According to DFT-r2SCAN, tetragonal Ba₂MgSi in P4/mmm, tetragonal has a cell volume V (Z = 4) of 594.1 Å³.

At the SevenNet-l3i5 (machine-learned potential) level, tetragonal SrY₂H₈ in P4/mmm, tetragonal shows a unit cell volume (11 atoms) of 160.8 Å³.